Simulation summary

LiCaP (Pnma, orthorhombic) | DFT-r2SCAN | magnetic moment per formula unit 0.00 μB